Calculated properties

crystal & symmetry & system & theory & remark & result \\
\hline
KCuVCl6 & C2 & - & r²SCAN+U+rVV10 & - & T$_{Curie}$ 14 K; magnetic transition temperature (MFA) 78 K; paramagnetic Curie–Weiss temperature -58 K; magnon bandwidth 39 meV \\
KClF$_{6}$ & #148 & - & r²SCAN & - & formation energy from the elements -1.27 eV per atom \\
L12 Pt3Sn & Pm-3m & +1% biaxial strain in the (111) plane, other dimensions held & HSE & - & frequency of the lowest Γ-point optical mode (negative values denote imaginary frequencies) 86.62 cm-1 \\
Li$_{6}$ZnO$_{4}$ & #137 & at 300 K & r²SCAN & - & κ$_{L}$,a 5.7 W/(m K); b-direction phonon thermal conductivity k$_{ph}$ 5.7 W/(m K); lattice thermal conductivity along the c axis 6.2 W/(m K) \\
Fe2PaWO8 & I-4m2 & - & r²SCAN+U shifted to the HSE06 gap & - & energy at which direct absorption first reaches 10 per micrometre 3.01 eV \\
ScV$_{2}$O$_{4}$ & #141 & - & r²SCAN & with most of the surface rearranged & elongation of the equilibrium morphology 1.18; flatness of the equilibrium crystal shape 1; dominant facet family's share of the equilibrium crystal shape (ECS) area 50 %; mean specific surface energy of the Wulff polyhedron 1.483 J m⁻²; formation energy of a 5 nm nanoparticle -2.812 eV per atom; Wulff crystal sphericity 0.91 \\
yttrium pyrogermanate (Y$_{2}$Ge$_{2}$O$_{7}$) & #12 & - & r²SCAN & - & formation energy from the elements -2.83 eV per atom \\
Tl2CdZnF6 & P4/mmm & - & r²SCAN & - & energy above the hull (EAH) 12 meV/atom; crystal binding energy relative to isolated atoms 3.49 eV per atom; theoretical density 7.44 g/cm3; spin-orbit-corrected formation energy per atom -2.255 eV per atom \\
LaPt$_{4}$Sn$_{2}$ & #140 & 119Sn Mössbauer spectrum & r²SCAN & - & Sn IS vs. CaSnO$_{3}$ or SnO$_{2}$ 1.46 mm/s; quadrupole splitting ΔE$_{Q}$ of Sn 0.81 mm/s; tin electric field gradient (V$_{zz}$) -8.67 ×10²¹ V/m²; electric field gradient asymmetry η at the tin nucleus 0.89 \\
Sr$_{3}$CdIrO$_{6}$ & #167 & - & r²SCAN & - & oxygen electric field gradient (V$_{zz}$) 7.39 ×10²¹ V/m²; electric field gradient asymmetry η at the oxygen nucleus 0.77; magnitude of e²qQ/h at the O site 4.58 MHz; max. NQR freq. (O) 1.26 MHz \\
PZT 20/80 (Pb$_{5}$ZrTi$_{4}$O$_{15}$) & #35 & bismuth-for-lead substitution (BiPb), site 4e at 0 0.2 -0.01, in the growth that favours it most & r²SCAN with HSE06 band edges & further charges may be stable & formation energy in the +1 charge state with the Fermi level at the valence band maximum -1.75 eV; formation energy in the 0 charge state with the Fermi level at the valence band maximum 1.24 eV \\
Y8RuAu2 & C2/m & - & r²SCAN & - & ruthenium electric field gradient (V$_{zz}$) -5.22 ×10²¹ V/m²; electric field gradient asymmetry η at the ruthenium nucleus 0.26; magnitude of e²qQ/h at the Ru site 58.0 MHz; max. NQR freq. (Ru) 17.2 MHz \\
Tl$_{2}$SrThCl$_{8}$ & #47 & - & r²SCAN+rVV10 & - & energy above the hull (EAH) 70 meV/atom; crystal binding energy relative to isolated atoms 4.14 eV per atom; theoretical density 4.73 g/cm3; spin-orbit-corrected formation energy per atom -2.151 eV per atom \\
Th$_{2}$Sc$_{2}$SnSiC & #12 & - & r²SCAN & - & formation energy from the elements -0.80 eV per atom \\
V$_{4}$GaSi & #123 & - & r²SCAN & - & formation energy from the elements -0.36 eV per atom \\
NaGdMgWO6 & P21 & - & r²SCAN & - & 11 component of the elastic stiffness tensor in Voigt notation 241 GPa; 12 component of the elastic stiffness tensor in Voigt notation 94.0 GPa; 13 component of the elastic stiffness tensor in Voigt notation 91.8 GPa; 22 component of the elastic stiffness tensor in Voigt notation 231 GPa; 23 component of the elastic stiffness tensor in Voigt notation 90.0 GPa; 33 component of the elastic stiffness tensor in Voigt notation 229 GPa \\